Computed values

Compound & Symmetry & Functional & Result \\
\hline
In₂AlN₃ & Immm, orthorhombic & PET-MAD-S 1.6 (machine-learned potential) & volume of the unit cell (12 atoms) 134.3 Å³ \\
Ga₃BSb₄ & P-4m2, tetragonal & r2SCAN0 & volume of the unit cell 203.6 Å³; number of formula units Z 1 \\
BaMn₂CmO₅ & P4/mmm, tetragonal & r2SCAN+U & volume of the unit cell 121.3 Å³; number of atoms in the cell 9 \\
ordered Mg₀.₅Hg₀.₅S & Pna2₁, orthorhombic & r2SCAN & volume of the unit cell (16 atoms) 388.2 Å³ \\
Sc₃PdNi₂ & P4/mmm, tetragonal & vdW-DF3-opt2 & volume of the unit cell 96.77 Å³; number of formula units Z 1; volume per atom 16.13 Å³ \\
Au3Cr2F12 & P-31m & r2SCAN+U & volume of the unit cell 366.9 Å³; number of atoms in the cell 17 \\
BaBr₃ & P-1, triclinic & r2SCAN+SOC & volume of the unit cell (Z = 2) 324.5 Å³; volume per atom 40.56 Å³ \\
face-centered cubic palladium & - & TPSS & volume of the unit cell (4 atoms) 59.58 Å³; volume per atom 14.89 Å³ \\